{"formula": "tetragonal AlMnSi", "sg": "I4mm, tetragonal", "case": "mobile electrons", "xc": "r2SCAN with spin–orbit coupling", "remark": "The undoped crystal's own electrons and holes change the coefficient by 10 μV/K or more up to 10¹⁸ per cm³ at 600 K and up to 10¹⁹ at 900 K, and the second set's often at heavier doping and lower temperature too. Those values hang on the gap, and on giving electrons and holes the same relaxation time. HSE06 gives these bands a gap of 2.00 eV", "maximum PF/τ at 300 K [×10¹⁰ W/(m K² s)]": 38, "maximum PF/τ at 600 K [×10¹⁰ W/(m K² s)]": 78, "maximum PF/τ at 900 K [×10¹⁰ W/(m K² s)]": 100}
{"formula": "tetragonal PdHgCs₂Cl₆", "sg": "I4/mmm, tetragonal", "case": "holes", "xc": "r2SCAN with spin–orbit coupling", "remark": "The undoped crystal's own electrons and holes change the coefficient by 10 μV/K or more up to 10¹⁸ per cm³ at 900 K, and the second set's often at heavier doping and lower temperature too. Those values hang on the gap, and on giving electrons and holes the same relaxation time. r2SCAN usually makes a gap too narrow. HSE06 gives these bands a gap of 2.15 eV", "maximum PF/τ at 300 K [×10¹⁰ W/(m K² s)]": 14, "maximum PF/τ at 600 K [×10¹⁰ W/(m K² s)]": 30, "maximum PF/τ at 900 K [×10¹⁰ W/(m K² s)]": 37}
{"formula": "ZnTiN2", "sg": "Pna21", "case": "holes", "xc": "r2SCAN with spin–orbit coupling", "maximum PF/τ at 300 K [×10¹⁰ W/(m K² s)]": 22, "maximum PF/τ at 600 K [×10¹⁰ W/(m K² s)]": 46, "maximum PF/τ at 900 K [×10¹⁰ W/(m K² s)]": 62}
{"formula": "tetragonal barium calcium tungstate (Ba₂CaWO₆)", "sg": "I4/m, tetragonal", "case": "mobile electrons", "xc": "HSE06 with spin–orbit coupling", "maximum PF/τ at 300 K [×10¹⁰ W/(m K² s)]": 15, "maximum PF/τ at 600 K [×10¹⁰ W/(m K² s)]": 41, "maximum PF/τ at 900 K [×10¹⁰ W/(m K² s)]": 61}
{"formula": "triclinic ZrHf₃Sr₄O₁₂", "sg": "P-1, triclinic", "case": "holes", "xc": "r2SCAN with spin–orbit coupling", "maximum PF/τ at 300 K [×10¹⁰ W/(m K² s)]": 29, "maximum PF/τ at 600 K [×10¹⁰ W/(m K² s)]": 43, "maximum PF/τ at 900 K [×10¹⁰ W/(m K² s)]": 48}
{"formula": "BaCaAs2", "sg": "P-6m2", "case": "electrons", "xc": "HSE06 with spin–orbit coupling", "peak τ-scaled power factor σS²/τ at 600 K under the constraint abs(S) ≥ 100 μV K⁻¹ [×10¹⁰ W/(m K² s)]": 12, "peak τ-scaled power factor σS²/τ at 900 K under the constraint abs(S) ≥ 100 μV K⁻¹ [×10¹⁰ W/(m K² s)]": 26}
{"formula": "CsNaSe", "sg": "P4/nmm", "case": "holes", "xc": "r2SCAN with spin–orbit coupling", "maximum PF/τ at 300 K [×10¹⁰ W/(m K² s)]": 3.7, "maximum PF/τ at 600 K [×10¹⁰ W/(m K² s)]": 11, "maximum PF/τ at 900 K [×10¹⁰ W/(m K² s)]": 18}
{"formula": "monoclinic zinc diphosphide", "case": "mobile electrons", "xc": "HSE06 with spin–orbit coupling", "maximum PF/τ at 300 K [×10¹⁰ W/(m K² s)]": 16, "maximum PF/τ at 600 K [×10¹⁰ W/(m K² s)]": 36, "maximum PF/τ at 900 K [×10¹⁰ W/(m K² s)]": 52}